Calculated properties

| compound | symmetry | theory | remark | result |
|---|---|---|---|---|
| tetragonal KTlF2 | P4mm | DFT (r2SCAN) | - | total magnetic moment 0.00 μB per formula unit |
| monoclinic Ti4Te5S | C2/m | DFT (r2SCAN) | - | magnetic moment per formula unit 0.00 μB |
| orthorhombic Be3WN4 | Pmn21 | DFT (r2SCAN) | - | magnetic moment per formula unit 0.00 μB |
| K3Na5Ba4O8 | P-3m1 | r²SCAN+rVV10 | - | total magnetic moment per formula unit 0.00 μB |
| orthorhombic GaOCl | Pca21 | r²SCAN+rVV10 | - | total magnetic moment 0.00 μB/formula unit |
| monoclinic FeIrSb5Te | C2/m | DFT (r2SCAN) | - | net magnetic moment 0.00 μB per formula unit |
| YTe3 | Cmcm | vdW-DF3-opt2 | - | total spin moment 0.00 μB/formula unit |
| cubic Ba2HfNbO6 | Fm-3m | DFT (r2SCAN) | the magnetic order is undecided | magnetic moment per formula unit 0.00 μB |
| hexagonal MnAlB4 | P6/mmm | DFT (r2SCAN) | - | magnetic moment per formula unit 0.00 μB |
| θ-Fe4Al13 | - | MS2 | - | total spin moment 1.19 μB per formula unit |
| tetragonal SrAcAlTiO6 | P4/nmm | hybrid DFT (HSE06) | - | magnetic moment 0.00 μB per formula unit |
| hexagonal Mn2P | P-62m | DFT-PBEsol | - | total magnetic moment per formula unit 3.41 μB |
| GeAs2Te4 | R-3m | r²SCAN+rVV10 | - | net magnetic moment 0.00 μB per formula unit |
| orthorhombic CoZnGe | Imm2 | DFT (r2SCAN) | - | net magnetic moment 0.2 μB per formula unit |
| tetragonal BaLa2ZnO5 | I4/mcm | DFT (r2SCAN) | - | total magnetization 0.00 μB per formula unit |
| monoclinic CaYBiSe4 | P2/m | r²SCAN+rVV10 | - | magnetic moment per formula unit 0.00 μB |
| tetragonal NdCoGe | P4/nmm | DFT (r2SCAN) | 4f moments left out | net magnetic moment per f.u. 0.00 μ_B |
| hexagonal CrNiP | P-62m | SCAN+rVV10 | - | net magnetic moment per f.u. 3.01 μ_B |
| B1 ScAs | - | DFT (r2SCAN) | - | total spin moment 0.00 μB per formula unit |
| GaAl | P4/nmm | DFT (r2SCAN) | - | net magnetic moment 0.00 μB/formula unit |
| hexagonal Mn2Pt3Ni3 | P63/mmc | DFT-PBE | another spin order may be lower | net magnetic moment 9.58 μB per formula unit |
| cubic La8Cu7AsO24 | Pm-3m | r²SCAN+U | - | net magnetic moment 0.06 μB per formula unit |
| rhombohedral Sc4RhCo2Hg | R-3m | hybrid DFT (HSE06) | another spin order may be lower | magnetic moment 2.74 μB per formula unit |
| SrSO4 | Cmcm | DFT (r2SCAN) | - | magnetic moment per formula unit 0.00 μB |
| cubic Ac3Ru4Ge13 | Pm-3n | DFT (r2SCAN) | - | total magnetic moment 0.00 μB/formula unit |
| tetragonal CeSF | P4/nmm | PBEsol+SOC | - | magnetic moment per formula unit 0.85 μB |
| tetragonal Ti6Ga2N | P4/mmm | DFT (r2SCAN) | - | magnetic moment per formula unit 0.00 μB |
| CsCo2SbBr8 | R-3 | r²SCAN+U+rVV10 | - | magnetic moment per formula unit 0.00 μB |
| hexagonal NpN | P63/mmc | DFT-PBEsol | another spin order may be lower | net moment 3.05 μB/formula unit |
| orthorhombic CoNi5Zn6 | Cmmm | DFT (r2SCAN) | - | magnetic moment per formula unit 0.00 μB |
| tetragonal TiTaO4 | I41md | optB86b-vdW | other calculations of this phase find no net moment | net magnetic moment per f.u. 1.01 μ_B |
| tetragonal KCa2Y2ZrSb2Te2Br | P4/nmm | DFT (LDA) | - | total spin moment 0.00 μB/formula unit |